Computed values

| formula | symmetry | functional | result |
|---|---|---|---|
| tetragonal CuGeO2 | P4/nmm | DFT (LDA) | unit cell volume (Z = 2) 97.18 Å³; volume per atom 12.15 Å³ |
| orthorhombic Ca4SbTe2Br | Cccm | DFT (r2SCAN) | unit cell volume 1021 Å³; number of formula units Z 4 |